Computed values

Ba2AuAl4Si3 [P-4m2, tetragonal] / DFT-r2SCAN / real part of the dielectric function at 633 nm -0.59 / absorptive part ε_2 of the complex permittivity for 633 nm light 21
ScZr2Ag [Pmma] / DFT-r2SCAN / real part of the dielectric function at 633 nm -2.9 / absorptive part ε_2 of the complex permittivity for 633 nm light 24
Ti2CO [I41/amd, tetragonal] / DFT-r2SCAN / real part of the dielectric function at 633 nm -6.2 / absorptive part ε_2 of the complex permittivity for 633 nm light 10
Ca2Ni3CuSn4 [P-4m2, tetragonal] / DFT-r2SCAN / real part of the dielectric function at 633 nm -6.0 / absorptive part ε_2 of the complex permittivity for 633 nm light 10
BaLaPd4Sn2 [P-6m2, hexagonal] / DFT-r2SCAN / real part of the dielectric function at 633 nm 1.3 / absorptive part ε_2 of the complex permittivity for 633 nm light 7.4
Ag5Au5Sn2 [C2/m] / DFT-r2SCAN / real part of the dielectric function at 633 nm -19 / absorptive part ε_2 of the complex permittivity for 633 nm light 14
YRh2Al5 [Immm, orthorhombic] / DFT-r2SCAN / real part of the dielectric function at 633 nm -4.2 / absorptive part ε_2 of the complex permittivity for 633 nm light 17
Ti4InC2S [P-6m2, hexagonal] / DFT-r2SCAN / real part of the dielectric function at 633 nm 4.2 / absorptive part ε_2 of the complex permittivity for 633 nm light 22
MgPd15Bi4 [P4/mmm, tetragonal] / DFT-r2SCAN / real part of the dielectric function at 633 nm -5.8 / absorptive part ε_2 of the complex permittivity for 633 nm light 39
Ta2RhAu [P4/mmm, tetragonal] / DFT-r2SCAN / real part of the dielectric function at 633 nm -5.5 / absorptive part ε_2 of the complex permittivity for 633 nm light 25
BaSr4Mg5 [P4/mmm] / DFT-r2SCAN / real part of the dielectric function at 633 nm -3.7 / absorptive part ε_2 of the complex permittivity for 633 nm light 12
La3RhPdPtSn3 [P-6, hexagonal] / DFT-r2SCAN / real part of the dielectric function at 633 nm 3.2 / absorptive part ε_2 of the complex permittivity for 633 nm light 21
Ti4PdZn [P4/mmm] / DFT-r2SCAN / real part of the dielectric function at 633 nm -2.1 / absorptive part ε_2 of the complex permittivity for 633 nm light 26
Mg3Rh4Sn [P4/mmm] / DFT-r2SCAN / real part of the dielectric function at 633 nm -3.4 / absorptive part ε_2 of the complex permittivity for 633 nm light 17
NiSbAs [Pmn21, orthorhombic] / DFT-r2SCAN / real part of the dielectric function at 633 nm 6.0 / absorptive part ε_2 of the complex permittivity for 633 nm light 36
CaLaY2 [R3m, rhombohedral] / DFT-r2SCAN / real part of the dielectric function at 633 nm -4.7 / absorptive part ε_2 of the complex permittivity for 633 nm light 17
BiPuO4 [I41/amd, tetragonal] / r2SCAN+U / real part of the dielectric function at 633 nm 3.7 / absorptive part ε_2 of the complex permittivity for 633 nm light 2.2
Ta6C3N [R3, rhombohedral] / DFT-r2SCAN / real part of the dielectric function at 633 nm 4.3 / absorptive part ε_2 of the complex permittivity for 633 nm light 23
LaZn2 [P6/mmm, hexagonal] / DFT-r2SCAN / real part of the dielectric function at 633 nm -6.9 / absorptive part ε_2 of the complex permittivity for 633 nm light 16
Sc3PtAg2 [Cmmm, orthorhombic] / DFT-r2SCAN / real part of the dielectric function at 633 nm -4.2 / absorptive part ε_2 of the complex permittivity for 633 nm light 7.2
Pt2CuSi4 [R-3m, rhombohedral] / DFT-r2SCAN / real part of the dielectric function at 633 nm -3.4 / absorptive part ε_2 of the complex permittivity for 633 nm light 18
Sr4Ge2Bi5 [P2/m, monoclinic] / r2SCAN+rVV10 / real part of the dielectric function at 633 nm -6.1 / absorptive part ε_2 of the complex permittivity for 633 nm light 14
La2Pd2Ge [Immm] / DFT-r2SCAN / real part of the dielectric function at 633 nm 4.0 / absorptive part ε_2 of the complex permittivity for 633 nm light 19
Sc3RhPdGa3Ge [P-6] / DFT-r2SCAN / real part of the dielectric function at 633 nm 2.3 / absorptive part ε_2 of the complex permittivity for 633 nm light 23